Computed values

TiSi3O8 (P3m1, No. 156) | rigid-ion Morse (force field) | unit cell volume: 221.8 Å³ | number of atoms in the cell: 12
Ta2VMnCo2 (C2/m) | DFT (PBEsol) | unit cell volume: 154.8 Å³ | number of atoms in the cell: 12
Cs3Li2CuSeS2 (Pmma, No. 51) | rev-vdW-DF2 | unit cell volume: 517.1 Å³ | number of atoms in the cell: 18
Ti4MoCu3 (P4mm) | DFT (PBEsol) | unit cell volume: 113.9 Å³ | number of formula units Z: 1 | volume per atom: 14.24 Å³
GaAl2P3 (I-4m2, No. 119) | PET-OMat-S (machine-learned potential) | conventional cell volume (12 atoms): 250.6 Å³ | volume per atom: 20.88 Å³
V2CrNi (P4/mmm, No. 123) | r2SCAN meta-GGA | unit cell volume (4 atoms): 49.48 Å³
CNH6F (R3m, No. 160) | rVV10 | unit cell volume (hexagonal axes, Z = 3): 225.1 Å³
HfS2 (Fm-3m, No. 225) | DFT (PBE) | cell volume V: 241.6 Å³ | number of formula units Z: 4
Cs2CrOF4 (Cmcm, No. 63) | PBE+U | conventional cell volume (Z = 4): 694.4 Å³ | volume per atom: 21.70 Å³
La2Ag3Au (Pmm2) | r²SCAN+rVV10 | cell volume: 143.9 Å³ | number of atoms in the cell: 6
Zn2BiSbN4 (I-4m2, No. 119) | PBE+D3(BJ) | volume of the unit cell (16 atoms): 197.7 Å³
Cu2ReCl6 (R-3, No. 148) | r²SCAN+rVV10 | unit cell volume (hexagonal axes): 570.5 Å³ | number of atoms in the cell: 27
Ti2NiAl3 (R-3m, No. 166) | r²SCAN+rVV10 | volume of the conventional unit cell (hexagonal axes): 263.2 Å³ | number of atoms in the cell: 18 | volume per atom: 14.62 Å³
ZrAuCd (P63/mmc) | r2SCAN meta-GGA | cell volume: 119.0 Å³ | number of atoms in the cell: 6 | volume per atom: 19.84 Å³
SiO2 (I-42d, No. 122) | r2SCAN meta-GGA | cell volume (Z = 4): 179.2 Å³
Ni3HgN (Pm-3m, No. 221) | r2SCAN meta-GGA | volume of the conventional unit cell: 56.40 Å³ | number of atoms in the cell: 5
SrMgV(PO4)2 (P-1, No. 2) | r²SCAN+U | unit cell volume: 313.3 Å³ | number of formula units Z: 2 | volume per atom: 12.05 Å³
YPb2 (I4_1/amd, No. 141) | HSE06 hybrid DFT | unit cell volume: 373.9 Å³ | number of formula units Z: 4 | volume per atom: 31.16 Å³
ScGa2Al2N5 (R3m, No. 160) | TM | cell volume (hexagonal axes): 348.5 Å³ | number of formula units Z: 3
Ga2IrO6 (C2, No. 5) | r2SCAN meta-GGA | volume of the unit cell (Z = 6): 550.3 Å³
LiPd2Cd (Fm-3m, No. 225) | DFT (PBE) | volume of the conventional unit cell (16 atoms): 254.6 Å³ | volume per atom: 15.91 Å³
Tl2SbOF5 (I4mm, No. 107) | r²SCAN+rVV10 | unit cell volume: 317.5 Å³ | number of formula units Z: 2 | volume per atom: 17.64 Å³
AlRu (P6_3/mmc, No. 194) | DFT (PBE) | unit cell volume: 56.44 Å³ | number of formula units Z: 2
CuFeSe2 (P-42m) | r2SCAN meta-GGA | volume of the conventional unit cell: 165.0 Å³ | number of atoms in the cell: 8 | volume per atom: 20.62 Å³
Y3In3Si (Imm2, No. 44) | r2SCAN meta-GGA | volume of the conventional unit cell: 363.5 Å³ | number of formula units Z: 2
Ti2Cu (I4/mcm, No. 140) | r²SCAN+rVV10 | unit cell volume (Z = 4): 184.3 Å³ | volume per atom: 15.36 Å³
Nb2MoRu4Ag (P4/mmm, No. 123) | HSE06 hybrid DFT | volume of the conventional unit cell (Z = 1): 120.7 Å³ | volume per atom: 15.09 Å³
chalcopyrite CuBSe2 | SevenNet-0+D3(BJ) (machine-learned potential) | unit-cell volume: 266.0 Å³ | number of atoms in the cell: 16
MgIrRhAl (F-43m, No. 216) | r2SCAN meta-GGA | unit-cell volume (Z = 4): 221.4 Å³
SiGe3S4Se4 (P1, No. 1) | HSE06+D3(BJ) | unit cell volume: 294.3 Å³ | number of atoms in the cell: 12 | volume per atom: 24.53 Å³
Ba2CaAl3Si3 (P-6m2) | r2SCAN meta-GGA | unit cell volume (9 atoms): 232.2 Å³
Fe (Fm-3m, No. 225) | DFT-LDA (remark: doubtful) | unit-cell volume: 38.50 Å³ | number of atoms in the cell: 4